Simulation summary

Formula & Symmetry & Method & Result \\
\hline
Bi2Sc3Se & Fddd & r2SCAN & unit-cell volume (96 atoms) 2381 Å³; volume per atom 24.80 Å³ \\
Na3ScBr6 & P21/c & PBE & unit-cell volume 585.2 Å³; number of atoms in the cell 20; volume per atom 29.26 Å³ \\
Li4AsH & I41/a & r²SCAN+D3(BJ)-ATM & unit-cell volume (Z = 4) 353.1 Å³ \\
MnNb2B2 & P4/mbm & r2SCAN & unit-cell volume (Z = 2) 115.1 Å³ \\
Sn4SbAsTe4 & R-3m & r2SCAN & unit-cell volume (hexagonal axes, Z = 3) 922.5 Å³ \\
CdKAsO4 & Pnma & r2SCAN & unit-cell volume 404.6 Å³; number of formula units Z 4; volume per atom 14.45 Å³ \\
AlCr6Ge & Pm-3 & r²SCAN+rVV10 & unit-cell volume 93.75 Å³; number of atoms in the cell 8; volume per atom 11.72 Å³ \\
rhombohedral boron nitride & - & r²SCAN+D4 & unit-cell volume (hexagonal axes, 6 atoms) 53.40 Å³ \\